Computed values

CTi$_2$ in R$\bar{3}$m by DFT-r2SCAN → unscreened free-carrier plasma energy ħω_p 3.73 eV, lowest of the three principal unscreened plasma energies 3.00 eV, ħω of the lowest plasmon 13.66 eV, solar absorptance α$_s$ (opaque) 48 %, visible light transmission (VLT) through a 10 nm film 33 %, width of the hyperbolic region 0.00 eV
Hf$_3$N$_4$Zr in P6$_3$/mmc by DFT-r2SCAN → unscreened free-carrier plasma energy ħω_p 4.02 eV, lowest of the three principal unscreened plasma energies 3.80 eV, ħω of the lowest plasmon 3.30 eV, extent of the optically clear region above the plasmon energy 0.00 eV, plasmonic FOM (−Re ε/Im ε) at 633 nm 1.3, solar absorptance α$_s$ (opaque) 28 %
GaRuY in Pnma by DFT-r2SCAN → unscreened free-carrier plasma energy ħω_p 3.20 eV, lowest of the three principal unscreened plasma energies 2.56 eV, ħω of the lowest plasmon 16.06 eV, plasmonic FOM (−Re ε/Im ε) at 633 nm 0.09, solar absorptance α$_s$ (opaque) 43 %, visible light transmission (VLT) through a 10 nm film 25 %
HfIn$_4$Pd$_5$ in P4/mmm by DFT-r2SCAN → unscreened free-carrier plasma energy ħω_p 5.30 eV, lowest of the three principal unscreened plasma energies 3.36 eV, ħω of the lowest plasmon 11.85 eV, plasmonic FOM (−Re ε/Im ε) at 633 nm 0.71, solar absorptance α$_s$ (opaque) 36 %, visible light transmission (VLT) through a 10 nm film 41 %
CaNiGaSi in R3m by DFT-r2SCAN → unscreened free-carrier plasma energy ħω_p 5.01 eV, lowest of the three principal unscreened plasma energies 4.36 eV, ħω of the lowest plasmon 14.40 eV, plasmonic FOM (−Re ε/Im ε) at 633 nm 0.22, solar absorptance α$_s$ (opaque) 45 %, visible light transmission (VLT) through a 10 nm film 39 %
CuGaZn$_2$ in Cmcm by DFT-r2SCAN → unscreened free-carrier plasma energy ħω_p 7.04 eV, lowest of the three principal unscreened plasma energies 5.28 eV, ħω of the lowest plasmon 13.60 eV, plasmonic FOM (−Re ε/Im ε) at 633 nm 0.17, solar absorptance α$_s$ (opaque) 29 %, visible light transmission (VLT) through a 10 nm film 8 %
Hf4Ni3P8 in P-4m2 by DFT-r2SCAN → unscreened free-carrier plasma energy ħω_p 4.07 eV, lowest of the three principal unscreened plasma energies 1.77 eV, ħω of the lowest plasmon 20.44 eV, plasmonic FOM (−Re ε/Im ε) at 633 nm 0.07, solar absorptance α$_s$ (opaque) 41 %, visible light transmission (VLT) through a 10 nm film 25 %
C$_2$PS$_3$Y$_6$ in C2/m by DFT-r2SCAN → unscreened free-carrier plasma energy ħω_p 3.20 eV, lowest of the three principal unscreened plasma energies 2.99 eV, ħω of the lowest plasmon 1.11 eV, extent of the optically clear region above the plasmon energy 0.43 eV, solar absorptance α$_s$ (opaque) 67 %, visible light transmission (VLT) through a 10 nm film 52 %
La6Sb2Se3S in C2/m by r²SCAN+rVV10 → unscreened free-carrier plasma energy ħω_p 2.97 eV, lowest of the three principal unscreened plasma energies 2.75 eV, ħω of the lowest plasmon 1.51 eV, extent of the optically clear region above the plasmon energy 0.00 eV, solar absorptance α$_s$ (opaque) 58 %, visible light transmission (VLT) through a 10 nm film 58 %
AgMgSe$_4$Sn$_2$ in P2/m by DFT-r2SCAN → unscreened free-carrier plasma energy ħω_p 3.02 eV, lowest of the three principal unscreened plasma energies 2.69 eV, ħω of the lowest plasmon 15.90 eV, onset of interband transitions 0.62 eV, solar absorptance α$_s$ (opaque) 63 %, visible light transmission (VLT) through a 10 nm film 44 %
Y2AgGa2 in C2/m by DFT-r2SCAN → unscreened free-carrier plasma energy ħω_p 2.78 eV, lowest of the three principal unscreened plasma energies 2.09 eV, ħω of the lowest plasmon 13.12 eV, plasmonic FOM (−Re ε/Im ε) at 633 nm 0.30, solar absorptance α$_s$ (opaque) 45 %, visible light transmission (VLT) through a 10 nm film 38 %
O$_7$Tl$_3$W in Cmcm by DFT-r2SCAN → unscreened free-carrier plasma energy ħω_p 1.70 eV, lowest of the three principal unscreened plasma energies 0.55 eV, ħω of the lowest plasmon 5.75 eV, onset of interband transitions 0.81 eV, solar absorptance α$_s$ (opaque) 75 %, visible light transmission (VLT) through a 10 nm film 74 %
Ga$_3$In$_{12}$Sn in Pmmm by DFT-r2SCAN → unscreened free-carrier plasma energy ħω_p 9.03 eV, lowest of the three principal unscreened plasma energies 8.90 eV, ħω of the lowest plasmon 11.54 eV, plasmonic FOM (−Re ε/Im ε) at 633 nm 2.3, solar absorptance α$_s$ (opaque) 11 %, visible light transmission (VLT) through a 10 nm film 13 %
Ni$_2$SiY in P6$_3$/mmc by DFT-r2SCAN → unscreened free-carrier plasma energy ħω_p 5.42 eV, lowest of the three principal unscreened plasma energies 4.12 eV, ħω of the lowest plasmon 15.11 eV, plasmonic FOM (−Re ε/Im ε) at 633 nm 0.20, solar absorptance α$_s$ (opaque) 40 %, visible light transmission (VLT) through a 10 nm film 36 %
HfIn$_2$Zr in P4/mmm by DFT-r2SCAN → unscreened free-carrier plasma energy ħω_p 5.00 eV, lowest of the three principal unscreened plasma energies 4.20 eV, ħω of the lowest plasmon 14.20 eV, solar absorptance α$_s$ (opaque) 47 %, visible light transmission (VLT) through a 10 nm film 28 %, width of the hyperbolic region 0.00 eV
Ta2CTeS in P3m1 by r²SCAN+rVV10 → unscreened free-carrier plasma energy ħω_p 2.20 eV, lowest of the three principal unscreened plasma energies 0.62 eV, ħω of the lowest plasmon 21.28 eV, solar absorptance α$_s$ (opaque) 50 %, width of the hyperbolic region 0.00 eV